DFT results

r²SCAN run on Ir₂B (#43) finished: boron electric field gradient (Vzz) = -0.52 ×10²¹ V/m², B-site field-gradient asymmetry parameter = 0.60, unsigned quadrupole coupling constant (QCC) of B = 0.506 MHz, highest-frequency B NQR line = 0.268 MHz